Calculated properties

According to r²SCAN with HSE06 band edges, Mg on Cu's site in delafossite CuScO2 (space group R-3m) has a (+1/0) level relative to the valence band maximum of 2.58 eV, a donor ionization energy (+1/0) of 1.02 eV, an acceptor ionization energy (0/-1) of 2.82 eV and a (0/-1) level's depth below the conduction band minimum of 0.78 eV.

At the r²SCAN with HSE06 band edges level, V_W in triclinic WO3 (space group P-1) (atomic position 2i: 0.25, 0.53, 0.72) (remark: further charges may be stable) shows a (+4/+2) level relative to the valence band maximum of 0.37 eV, a (+4/+2) level's depth below the conduction band minimum of 2.60 eV, a (+2/-2) level relative to the valence band maximum of 1.65 eV, a (+2/-2) level's depth below the conduction band minimum of 1.32 eV, a (-2/-6) level relative to the valence band maximum of 2.37 eV and a (-2/-6) level's depth below the conduction band minimum of 0.60 eV.

At the DFT-HSE06 level, Zn on Mg's site in Mg2HgZnS4 (space group I-42m) shows a (+2/0) level relative to the valence band maximum of 0.20 eV and a (+2/0) level's depth below the conduction band minimum of 2.58 eV.

According to DD-RSH-CAM, Li_Be in Zn3BeO4 (space group Pmn21) (remark: further charges may be stable) has an acceptor ionization energy (0/-1) of 1.52 eV and a (0/-1) level's depth below the conduction band minimum of 3.56 eV.

At the r²SCAN+rVV10 with HSE06 band edges level, Ag_Nb in Ag3NbSe2S2 (space group Cmm2) (remark: further charges may be stable) shows a (+1/0) level relative to the valence band maximum of 0.31 eV, a donor ionization energy (+1/0) of 1.97 eV, an acceptor ionization energy (0/-1) of 0.96 eV, a (0/-1) level's depth below the conduction band minimum of 1.32 eV, a (-1/-2) level relative to the valence band maximum of 1.77 eV and a (-1/-2) level's depth below the conduction band minimum of 0.51 eV.

At the DFT-HSE06 level, W_La in alpha-La2W2O9 (atomic position 2i: 0.12, 0.41, 0.27) shows a (+3/+2) level relative to the valence band maximum of 3.15 eV, a (+3/+2) level's depth below the conduction band minimum of 1.34 eV, a (-1/-2) level relative to the valence band maximum of 3.96 eV and a (-1/-2) level's depth below the conduction band minimum of 0.53 eV.

According to DFT-HSE06, Mg on In's site in Cu2InAlTe4 (space group I-42m) has an acceptor ionization energy (0/-1) of 0.05 eV and a (0/-1) level's depth below the conduction band minimum of 1.15 eV.

According to r²SCAN with HSE06 band edges, Be_B in BiB2O4F (space group P32) (Wyckoff position 3a (0.02, 0.4, 0.45)) (remark: further charges may be stable) has an acceptor ionization energy (0/-1) of 1.25 eV and a (0/-1) level's depth below the conduction band minimum of 4.70 eV.

According to r²SCAN with HSE06 band edges, V_N in antiperovskite Mg3BiN (remark: further charges may be stable) has a (+2/+1) level relative to the valence band maximum of 0.12 eV, a (+2/+1) level's depth below the conduction band minimum of 1.14 eV, a (+1/0) level relative to the valence band maximum of 1.26 eV and a donor ionization energy (+1/0) of 0.00 eV.

At the DFT-HSE06 level, the Si_N–Al_Si center in beta-Si3N4 shows a (+2/0) level relative to the valence band maximum of 1.80 eV, a (+2/0) level's depth below the conduction band minimum of 3.97 eV, a (0/-2) level relative to the valence band maximum of 3.72 eV and a (0/-2) level's depth below the conduction band minimum of 2.06 eV.

According to r²SCAN with HSE06 band edges, Be_i in Cd3BeS4 (space group I-42m) (remark: further charges may be stable) has a (+2/+1) level relative to the valence band maximum of 2.56 eV, a (+2/+1) level's depth below the conduction band minimum of 0.14 eV, a (+1/0) level relative to the valence band maximum of 2.67 eV and a donor ionization energy (+1/0) of 0.04 eV.

According to r²SCAN with HSE06 band edges, F on O's site in ZnTaO3F (space group P-1) (site 2i at 0.21 0.38 0.9) (remark: further charges may be stable) has a (+1/-1) level relative to the valence band maximum of 4.88 eV and a (+1/-1) level's depth below the conduction band minimum of 1.10 eV.

According to r²SCAN with HSE06 band edges, Cu_i in chalcopyrite CuAlS2 (remark: further charges may be stable) has a (+1/-1) level relative to the valence band maximum of 2.46 eV and a (+1/-1) level's depth below the conduction band minimum of 0.69 eV.

At the DFT-HSE06 level, V_Ag in Ag2CdGeTe3Se (space group Cm) shows an acceptor ionization energy (0/-1) of 0.04 eV and a (0/-1) level's depth below the conduction band minimum of 0.60 eV.

At the DFT-HSE06 level, Si_B in KCa4(BO3)3 (space group Ama2) (Wyckoff position 4b at (0.25, 0.33, 0.82)) shows a (+1/-1) level relative to the valence band maximum of 4.78 eV and a (+1/-1) level's depth below the conduction band minimum of 1.71 eV.

According to DFT-r2SCAN, a vacancy of Si next to a vacancy of Si in 4H-SiC (space group P63mc) (remark: v_Si–v_Si(-1) can rearrange into a lower defect; v_Si–v_Si(-2) can rearrange into a lower defect; the host may rearrange around v_Si–v_Si(-1)) has a (-1/-2) level relative to the valence band maximum of 1.41 eV.